First-principles data

DFT (r2SCAN) predicts that Ga3V2Ti3 (space group Immm, #71) has an average Bader charge of Ti of 1.01 e, an average Bader charge of V of 0.21 e and an average Bader charge of Ga of -1.15 e.
DFT (r2SCAN) gives ordered K1.5Na0.5TcO4 (space group C2/m, #12) an average Bader charge of K of 0.88 e, an average Bader charge of Na of 0.89 e, an average Bader charge of Tc of 2.34 e and an average Bader charge of O of -1.03 e.
DFT (r2SCAN) gives GaAu2Ca (space group R-3m, #166) an average Bader charge of Ca of 1.47 e, an average Bader charge of Au of -0.96 e and an average Bader charge of Ga of 0.45 e.
r2SCAN+U gives BiNiCrO5 (space group P-1) an average Bader charge of Bi of 1.95 e, an average Bader charge of Ni of 1.39 e, an average Bader charge of Cr of 2.10 e and an average Bader charge of O of -1.09 e.
DFT (r2SCAN) gives MoCaBa2O6 (space group C2/m, #12) an average Bader charge of Ba of 1.60 e, an average Bader charge of Ca of 1.57 e, an average Bader charge of Mo of 2.88 e and an average Bader charge of O of -1.27 e.
DFT (r2SCAN) predicts that PaOCl2 (space group Pbam, #55) has an average Bader charge of Pa of 2.63 e, an average Bader charge of O of -1.27 e and an average Bader charge of Cl of -0.68 e.
r2SCAN+rVV10 gives AgTe2 (space group Pa-3, #205) an average Bader charge of Ag of 0.18 e and an average Bader charge of Te of -0.09 e.
DFT (r2SCAN) predicts that NiAs-type TiSe (space group P63/mmc, #194) has an average Bader charge of Ti of 1.37 e and an average Bader charge of Se of -1.37 e.
DFT (r2SCAN) predicts that Sr3Cs4F10 (space group I4/mmm, #139) has an average Bader charge of Cs of 0.91 e, an average Bader charge of Sr of 1.69 e and an average Bader charge of F of -0.87 e.
r2SCAN+rVV10 gives Rb8O3Cl2 (space group C2/m, #12) an average Bader charge of Rb of 0.78 e, an average Bader charge of O of -1.48 e and an average Bader charge of Cl of -0.88 e.
r2SCAN+U gives Fe6OF11 (space group Cm, #8) an average Bader charge of Fe of 1.67 e, an average Bader charge of O of -1.22 e and an average Bader charge of F of -0.80 e.
r2SCAN+rVV10 gives SnRbS4 (space group P21/c, #14) an average Bader charge of Rb of 0.85 e, an average Bader charge of Sn of 1.64 e and an average Bader charge of S of -0.62 e.
DFT (r2SCAN) predicts that Sc9In2Al (space group P4/mmm) has an average Bader charge of In of -2.42 e and an average Bader charge of Al of -2.40 e.
DFT (r2SCAN) gives Cr2Se3 (space group P-1, #2) an average Bader charge of Cr of 1.24 e and an average Bader charge of Se of -0.83 e.
r2SCAN+U+rVV10 predicts that VAgI3 (space group R-3, #148) has an average Bader charge of Ag of 0.31 e, an average Bader charge of V of 1.22 e and an average Bader charge of I of -0.51 e.
r2SCAN+rVV10 gives La4SnBi2Te (space group I-4m2) an average Bader charge of La of 1.53 e, an average Bader charge of Sn of -1.67 e, an average Bader charge of Bi of -1.55 e and an average Bader charge of Te of -1.35 e.